[r2SCAN meta-GGA] tetragonal ordered Zr₀.₅Ti₀.₅O₂ (I4₁md): in-plane (ab) hole effective mass = 1.8 m_0, mh* along c = 2.6 m_0